DFT results

Formula  Space group  Method  Remark  Magnetization M [μB per atom]  measured
In6WO12  R-3, rhombohedral  HSE06  -  0.0  -
Co4Pd3  I4/mmm, tetragonal  r2SCAN  -  1.2  -
VIrPd2  Ama2, orthorhombic  r2SCAN  -  0.0  -
SrCa2VCl8  P2/m, monoclinic  r²SCAN+U+rVV10  -  0.0  -
Na3Mn2BiO6  C2, monoclinic  DD-r²SCANH  -  0.0  -
MgGa2SnAs4  I-4, tetragonal  r2SCAN  -  0.0  -
Ti3W  Cmcm, orthorhombic  r2SCAN  -  0.0  -
NiGa2S4  C2/m, monoclinic  r²SCAN+D3(BJ)  -  0.0  -
Li24RuNb7O28  P1, triclinic  HSEsol  the magnetic order is undecided  0.0  -
Bi3Pt3O11  Pn-3, cubic  r2SCAN  -  0.0  -
Y5As3  P63/mcm  r2SCAN  the magnetic order is undecided  0.0  -
NbCo3  P63mc, hexagonal  vdW-DF-cx  -  0.5  NbCo3 (C15, Fd-3m): saturation moment per atom 0.128 μB